Simulation summary

| crystal | space group | functional | result |
|---|---|---|---|
| intermetallic Ca$_2$NiSn$_2$ | Pmmn, no. 59 | r2SCAN | average net Bader charge per Ca atom 1.36 e; average net Bader charge per Ni atom -0.73 e; average net Bader charge per Sn atom -0.99 e |
| ordered Ti$_3$Ga$_{0.75}$Al$_{0.25}$ | P4/mmm, no. 123 | r2SCAN | average net Bader charge per Ti atom 0.54 e; average net Bader charge per Ga atom -1.69 e; average net Bader charge per Al atom -1.36 e |
| intermetallic CeCr$_2$Al$_{20}$ | Fd$\bar{3}$m, no. 227 | r2SCAN | average net Bader charge per Ce atom 1.05 e; average net Bader charge per Cr atom -1.54 e; average net Bader charge per Al atom 0.10 e |
| Ca$_2$GaGe (calcium gallium germanide) | P2$_1$/m, no. 11 | r2SCAN | average net Bader charge per Ca atom 1.36 e; average net Bader charge per Ga atom -1.11 e; average net Bader charge per Ge atom -1.60 e |
| AgNiIrF$_6$ (silver nickel iridium fluoride) | P$\bar{3}$1c, no. 163 | r²SCAN+U | average net Bader charge per Ag atom 0.86 e; average net Bader charge per Ni atom 1.49 e; average net Bader charge per Ir atom 1.71 e; average net Bader charge per F atom -0.68 e |
| Ca$_2$ZnF$_6$ (calcium zinc fluoride) | P2$_1$/c, no. 14 | r2SCAN | average net Bader charge per Ca atom 1.70 e; average net Bader charge per Zn atom 1.48 e; average net Bader charge per F atom -0.81 e |
| Fe2OCl2 | Fddd | r²SCAN+U | average net Bader charge per Fe atom 1.40 e; average net Bader charge per O atom -1.36 e; average net Bader charge per Cl atom -0.72 e |
| La3AgIn12 | P4/mmm | r2SCAN | average net Bader charge per La atom 1.24 e; average net Bader charge per Ag atom -0.27 e; average net Bader charge per In atom -0.29 e |
| intermetallic HfFeCoSn | F$\bar{4}$3m, no. 216 | r2SCAN | average net Bader charge per Hf atom 1.37 e; average net Bader charge per Fe atom -0.56 e; average net Bader charge per Co atom -0.64 e; average net Bader charge per Sn atom -0.18 e |
| Cs$_3$Ge$_2$I$_4$Br$_3$ | Immm, no. 71 | r²SCAN+rVV10 | average net Bader charge per Cs atom 0.84 e; average net Bader charge per Ge atom 0.87 e; average net Bader charge per I atom -0.59 e; average net Bader charge per Br atom -0.63 e |
| SrIr$_6$SiSb$_3$ | P$\bar{6}$m2, no. 187 | r2SCAN | average net Bader charge per Sr atom 1.36 e; average net Bader charge per Ir atom -0.70 e; average net Bader charge per Si atom 1.50 e; average net Bader charge per Sb atom 0.44 e |
| C$_5$H$_5$N$_3$OS | P2$_1$/c, no. 14 | r²SCAN+rVV10 | average net Bader charge per C atom 0.53 e; average net Bader charge per H atom 0.28 e; average net Bader charge per O atom -1.24 e; average net Bader charge per N atom -1.00 e; average net Bader charge per S atom 0.18 e |
| intermetallic Ti$_3$Ni$_2$Rh$_2$ | C2/m, no. 12 | r2SCAN | average net Bader charge per Ti atom 1.38 e; average net Bader charge per Ni atom -0.77 e; average net Bader charge per Rh atom -1.29 e |
| Bi$_4$V$_2$O$_{11}$ (bismuth vanadium oxide) | P1, no. 1 | r2SCAN | average net Bader charge per Bi atom 2.01 e; average net Bader charge per V atom 2.27 e; average net Bader charge per O atom -1.14 e |
| Ag$_4$MnSe$_4$ (silver manganese selenide) | I$\bar{4}$2m, no. 121 | r2SCAN | average net Bader charge per Ag atom 0.32 e; average net Bader charge per Mn atom 1.05 e; average net Bader charge per Se atom -0.58 e |
| Cs | Im-3m | r2SCAN | average net Bader charge per Cs atom 0.03 e |
| ScMg2HfPd4 | R-3m | r2SCAN | average net Bader charge per Sc atom 1.63 e; average net Bader charge per Mg atom 1.57 e; average net Bader charge per Hf atom 1.71 e; average net Bader charge per Pd atom -1.62 e |
| intermetallic BaIrCuZn | R3m, no. 160 | r2SCAN | average net Bader charge per Ba atom 1.23 e; average net Bader charge per Ir atom -1.24 e; average net Bader charge per Cu atom -0.15 e; average net Bader charge per Zn atom 0.16 e |
| intermetallic Mg$_3$Rh$_4$Bi | R$\bar{3}$m, no. 166 | r2SCAN | average net Bader charge per Mg atom 1.59 e; average net Bader charge per Rh atom -1.29 e; average net Bader charge per Bi atom 0.36 e |
| CuFeF$_5$ (copper iron fluoride) | P$\bar{1}$, no. 2 | r²SCAN+U | average net Bader charge per Cu atom 1.45 e; average net Bader charge per Fe atom 2.18 e; average net Bader charge per F atom -0.73 e |
| intermetallic BaLa$_2$Ir | R3m, no. 160 | r2SCAN | average net Bader charge per Ba atom 0.25 e; average net Bader charge per La atom 0.93 e; average net Bader charge per Ir atom -2.11 e |
| YbAsS | Pnma, no. 62 | r2SCAN | average net Bader charge per Yb atom 1.72 e; average net Bader charge per As atom -0.35 e; average net Bader charge per S atom -1.37 e |
| RbPdPSe$_4$ | I4/mcm, no. 140 | r²SCAN+rVV10 | average net Bader charge per Rb atom 0.82 e; average net Bader charge per Pd atom 0.20 e; average net Bader charge per P atom 0.52 e; average net Bader charge per Se atom -0.39 e |
| intermetallic Y$_2$Pd$_4$ZnAl$_3$ | P$\bar{4}$m2, no. 115 | r2SCAN | average net Bader charge per Y atom 1.78 e; average net Bader charge per Pd atom -2.02 e; average net Bader charge per Zn atom 0.05 e; average net Bader charge per Al atom 1.49 e |
| pyrochlore Cd$_2$Sb$_2$O$_7$ | - | r2SCAN | average net Bader charge per Cd atom 1.35 e; average net Bader charge per Sb atom 3.15 e; average net Bader charge per O atom -1.29 e |
| VMnP (vanadium manganese phosphide) | P$\bar{6}$2m, no. 189 | r2SCAN | average net Bader charge per V atom 1.10 e; average net Bader charge per Mn atom 0.37 e; average net Bader charge per P atom -1.46 e |
| NiRuAs (nickel ruthenium arsenide) | F$\bar{4}$3m, no. 216 | r2SCAN | average net Bader charge per Ni atom 0.15 e; average net Bader charge per Ru atom -0.06 e; average net Bader charge per As atom -0.09 e |
| intermetallic Ca$_2$La$_3$Bi$_3$ | P6$_3$/mcm, no. 193 | r²SCAN+rVV10 | average net Bader charge per Ca atom 1.28 e; average net Bader charge per La atom 1.10 e; average net Bader charge per Bi atom -1.87 e |
| Rb$_4$ScPu$_3$Se$_8$ (rubidium scandium plutonium selenide) | R$\bar{3}$m, no. 166 | r²SCAN+rVV10 | average net Bader charge per Rb atom 0.78 e; average net Bader charge per Sc atom 1.84 e; average net Bader charge per Pu atom 1.73 e; average net Bader charge per Se atom -1.27 e |
| intermetallic LaCuIn$_5$ | P4/mmm, no. 123 | r2SCAN | average net Bader charge per La atom 1.24 e; average net Bader charge per Cu atom -0.37 e; average net Bader charge per In atom -0.18 e |
| C6H3Li2N3O7 | P21 | r²SCAN+rVV10 | average net Bader charge per Li atom 0.91 e; average net Bader charge per C atom 0.97 e; average net Bader charge per O atom -0.99 e; average net Bader charge per N atom -0.55 e; average net Bader charge per H atom 0.30 e |
| Ba3SnP3 | P21/c | r²SCAN+rVV10 | average net Bader charge per Ba atom 1.34 e; average net Bader charge per Sn atom 0.58 e; average net Bader charge per P atom -1.54 e |